Q: What does GGA-PBEsol give for rhombohedral KNbO3 in R3m?
A: The unit cell volume (hexagonal axes, 15 atoms) is 192.7 Å³.

Q: What does PET-OMAD-S (machine-learned potential) give for Al3NPAs in Imm2?
A: The unit cell volume (12 atoms) is 205.1 Å³.

Task: estimate the PET-OMat-S (machine-learned potential) result for alpha-quartz GeO2.
Answer: unit cell volume 129.5 Å³, number of formula units Z 3 and volume per atom 14.39 Å³

Q: What does LAK give for rhombohedral VTi2Hf2N5 in R-3m?
A: The unit cell volume (hexagonal axes) is 312.6 Å³ and the number of formula units Z is 3.

Q: What does PBE+D3(BJ) give for orthorhombic AlAgTe2 in Amm2?
A: The unit cell volume is 208.5 Å³, the number of formula units Z is 2 and the volume per atom is 26.07 Å³.

Task: estimate the PET-OMat-S (machine-learned potential) result for cubic Ca3SrO4 in Pm-3m.
Answer: unit cell volume 121.0 Å³ and number of formula units Z 1

Task: estimate the HSE06 hybrid DFT result for MgGa6Al in P4/mmm.
Answer: unit cell volume (8 atoms) 143.4 Å³ and volume per atom 17.92 Å³

Task: estimate the r2SCAN meta-GGA result for cubic Pd6Ca2Li in Fm-3m.
Answer: unit cell volume (Z = 4) 612.7 Å³

Task: estimate the GGA-PBE result for rhombohedral AlScN2 in R-3m.
Answer: unit cell volume (hexagonal axes) 120.0 Å³, number of formula units Z 3 and volume per atom 10.00 Å³

Task: estimate the GGA-PBEsol result for orthorhombic MgTe in Pmmn.
Answer: unit cell volume 429.9 Å³ and number of formula units Z 6

Task: estimate the HSEsol result for monoclinic ordered AgInTe1.875S0.125 in C2.
Answer: unit cell volume (64 atoms) 2059 Å³

Q: What does HSE06+D3 give for monoclinic C10H10F6IN2P in C2/m?
A: The unit cell volume (Z = 2) is 729.2 Å³.

Q: What does GGA-PBEsol give for Pt5NiSi3 in Amm2?
A: The unit cell volume (18 atoms) is 251.1 Å³ and the volume per atom is 13.95 Å³.

Q: What does rev-vdW-DF2 give for rhombohedral Ca2AsPS6 in R3?
A: The unit cell volume (hexagonal axes) is 720.4 Å³ and the number of formula units Z is 3.

Q: What does PET-OMAD-S (machine-learned potential) give for cubic Cu4IrTi in F-43m?
A: The unit cell volume (Z = 4) is 294.5 Å³.

Task: estimate the r2SCAN+U result for KMn3O4 in I-4.
Answer: unit cell volume 217.3 Å³, number of atoms in the cell 16 and volume per atom 13.58 Å³